DFT results

According to DFT-r2SCAN, Mg2Au4ZnAl [R-3m] has an interband part of Im ε(ω) at a photon energy of 0.5 eV of 68, an interband part of Im ε(ω) at a photon energy of 0.75 eV of 33, an interband part of Im ε(ω) at a photon energy of 1 eV of 19, an interband part of Im ε(ω) at a photon energy of 1.25 eV of 20, an interband part of Im ε(ω) at a photon energy of 1.5 eV of 18 and an interband part of Im ε(ω) at a photon energy of 2 eV of 28. At the DFT-r2SCAN level, the chromium boride CrB2 [P63/mmc, no. 194] shows an interband part of Im ε(ω) at a photon energy of 3 eV of 21 and an interband part of Im ε(ω) at a photon energy of 5 eV of 9.6. According to DFT-r2SCAN, Au2MnIn [Fm-3m] has an interband part of Im ε(ω) at a photon energy of 3 eV of 8.6 and an interband part of Im ε(ω) at a photon energy of 5 eV of 5.9. At the DFT-r2SCAN level, the nickel iron chromium sulfide NiFeCr4S8 [F-43m, no. 216] shows an interband part of Im ε(ω) at a photon energy of 0.5 eV of 26, an interband part of Im ε(ω) at a photon energy of 0.75 eV of 22, an interband part of Im ε(ω) at a photon energy of 1 eV of 8.5, an interband part of Im ε(ω) at a photon energy of 1.25 eV of 7.0, an interband part of Im ε(ω) at a photon energy of 1.5 eV of 4.6 and an interband part of Im ε(ω) at a photon energy of 2 eV of 8.1. According to DFT-r2SCAN, the Sc-Mg-Ag compound Sc5Mg4Ag [P4/mmm, no. 123] has an interband part of Im ε(ω) at a photon energy of 0.5 eV of 40, an interband part of Im ε(ω) at a photon energy of 0.75 eV of 24, an interband part of Im ε(ω) at a photon energy of 1 eV of 18, an interband part of Im ε(ω) at a photon energy of 1.25 eV of 18, an interband part of Im ε(ω) at a photon energy of 1.5 eV of 19 and an interband part of Im ε(ω) at a photon energy of 2 eV of 16. According to r2SCAN+rVV10, the bismuth chromium selenide BiCrSe2 [R-3m, no. 166] has an interband part of Im ε(ω) at a photon energy of 0.5 eV of 0.41, an interband part of Im ε(ω) at a photon energy of 0.75 eV of 1.9, an interband part of Im ε(ω) at a photon energy of 1 eV of 3.8, an interband part of Im ε(ω) at a photon energy of 1.25 eV of 7.6, an interband part of Im ε(ω) at a photon energy of 1.5 eV of 10 and an interband part of Im ε(ω) at a photon energy of 2 eV of 15. At the DFT-r2SCAN level, hcp Gd shows an interband part of Im ε(ω) at a photon energy of 3 eV of 12 and an interband part of Im ε(ω) at a photon energy of 5 eV of 4.5. According to DFT-r2SCAN, Ag4GeP10 [R3m, no. 160] has an interband part of Im ε(ω) at a photon energy of 0.5 eV of 0.69, an interband part of Im ε(ω) at a photon energy of 0.75 eV of 0.72, an interband part of Im ε(ω) at a photon energy of 1 eV of 2.0, an interband part of Im ε(ω) at a photon energy of 1.25 eV of 3.8, an interband part of Im ε(ω) at a photon energy of 1.5 eV of 8.2 and an interband part of Im ε(ω) at a photon energy of 2 eV of 7.4. At the DFT-r2SCAN level, IrB [Cmcm] shows an interband part of Im ε(ω) at a photon energy of 0.5 eV of 6.9, an interband part of Im ε(ω) at a photon energy of 0.75 eV of 6.6, an interband part of Im ε(ω) at a photon energy of 1 eV of 6.7, an interband part of Im ε(ω) at a photon energy of 1.25 eV of 7.0, an interband part of Im ε(ω) at a photon energy of 1.5 eV of 11 and an interband part of Im ε(ω) at a photon energy of 2 eV of 17. According to r2SCAN+rVV10, the lanthanum yttrium carbide LaYC [Pmmn, no. 59] has an interband part of Im ε(ω) at a photon energy of 3 eV of 11 and an interband part of Im ε(ω) at a photon energy of 5 eV of 5.2. At the DFT-r2SCAN level, Y3Rh2Ir [P4/mmm] shows an interband part of Im ε(ω) at a photon energy of 3 eV of 8.7 and an interband part of Im ε(ω) at a photon energy of 5 eV of 11. At the DFT-r2SCAN level, the Ta-Nb-Rh compound Ta6NbRh [Amm2, no. 38] shows an interband part of Im ε(ω) at a photon energy of 0.5 eV of 59, an interband part of Im ε(ω) at a photon energy of 0.75 eV of 44, an interband part of Im ε(ω) at a photon energy of 1 eV of 39, an interband part of Im ε(ω) at a photon energy of 1.25 eV of 36, an interband part of Im ε(ω) at a photon energy of 1.5 eV of 35 and an interband part of Im ε(ω) at a photon energy of 2 eV of 24.